Calculated properties

According to r²SCAN, Ti2ZrHfS8 in No. 12 has a conventional cell volume of 517.6 Å³ and a number of formula units Z of 2.
According to r²SCAN, In6Mg2SrBa in No. 21 has a conventional cell volume of 574.7 Å³ and a number of atoms in the cell of 20.
At the PBE level, Hf3WO8 in No. 65 shows a unit cell volume of 301.1 Å³ and a number of formula units Z of 2.
According to PET-MAD-S 1.6 (machine-learned potential), K2Po in Fm-3m has a conventional cell volume (Z = 4) of 576.1 Å³ and a volume per atom of 48.01 Å³.